Calculated properties

## BaKSbO₄ (I4mm)
r²SCAN results
energy above hull (E_hull): 0.0 meV per atom
cohesion energy: 4.58 eV/atom
D_calc: 5.52 g/cc
ΔE_f with SOC: -2.177 eV/atom

## YTiP₂O₈ (C2)
r2SCAN+U results
energy above hull (E_hull): 44 meV per atom
D_calc: 3.76 g/cc